DFT results

hexagonal Ni$_2$P in P$\bar{6}$2m, tin dissolved at low concentration by DFT (r2SCAN) (remark: it replaces P) => solution energy at the solubility limit 1.02 eV, solute misfit volume 10.2 Å³ per solute atom
monoclinic ZnCoSi in P2$_1$/m, in the CoAlSi lattice by hybrid DFT (HSE06) => mean density of states in a window of roughly ±0.2 eV centred on E$_F$ 0.292 states/eV per atom
trigonal ordered Hf$_{0.5}$Ti$_{1.5}$Al in P$\bar{3}$m1 by DFT (r2SCAN) => imaginary part of the dielectric constant due to interband transitions at 0.5 eV 23, imaginary part of the dielectric constant due to interband transitions at 0.75 eV 19, imaginary part of the dielectric constant due to interband transitions at 1 eV 28, imaginary part of the dielectric constant due to interband transitions at 1.25 eV 27, imaginary part of the dielectric constant due to interband transitions at 1.5 eV 26, imaginary part of the dielectric constant due to interband transitions at 2 eV 22
monoclinic InMnHf$_4$ in C2/c by DFT (r2SCAN) => 5p orbital population per In atom (occupied states) 2.6, normalized first moment of the occupied In 5p projected density of states about E$_F$ -2.37 eV